DFT results

KTlSn2Br6 (R3) was studied in vdW-DF-cx (remark: doubtful: it relaxed to a cell whose proportions differ from the given one's by over 8%), where its formation energy equals -1.31 eV/atom. Within DFT-r2SCAN, ZrNi3Ga2 (P63/mmc) is found to have an average Bader charge of Zr of 1.68 e, an average Bader charge of Ni of -0.64 e and an average Bader charge of Ga of 0.12 e.